Compound & Space group & Case & Functional & First-shell Li bond distance (max.) [Å] & Strain perpendicular to the (010) plane [%] \\
\hline
LiAlSiGeO6 & P2 & +1% biaxial strain in the (010) plane & HSE06 hybrid DFT & 2.027 & -1.441 \\